DFT results

r²SCAN run on amorphous Mg60Ni21Al19 (remark: a learned potential made the glass) finished: total DOS at the Fermi level = 0.35 per eV per atom, bare band specific-heat coefficient γb = 1.01 ×10⁻⁴ k_B/K per atom
r²SCAN run on amorphous Cu66Si34 (remark: a learned potential made the glass; some cells are partly ordered) finished: total DOS at the Fermi level = 0.27 per eV per atom, bare band specific-heat coefficient γb = 0.76 ×10⁻⁴ k_B/K per atom
r²SCAN run on amorphous Ni64Ir18P18 (remark: a learned potential made the glass) finished: total DOS at the Fermi level = 0.94 per eV per atom, bare band specific-heat coefficient γb = 2.6 ×10⁻⁴ k_B/K per atom